First-principles data

Hg₅S₅TeZn in Cm; PBEsol; unit-cell volume (Z = 2) 619.4 Å³; volume per atom 25.81 Å³
CeCu₉Mg₂ in P6₃/mmc; r2SCAN; cell volume 348.7 Å³; number of atoms in the cell 24; volume per atom 14.53 Å³
In₃Pd₃Pt₃Sc₂Zr in Imm2; HISS; volume of the unit cell (24 atoms) 420.5 Å³; volume per atom 17.52 Å³
BaCa₂MgSr₂ in I-4m2; MACE-MPA-0 (machine-learned potential); unit cell volume 1103 Å³; number of atoms in the cell 24; volume per atom 45.96 Å³